full matrix elements in PBEsol, on HSE06's bands run on beta-InSe [P63/mmc] finished: electron mobility from full matrix elements = 1100 cm²/(V s)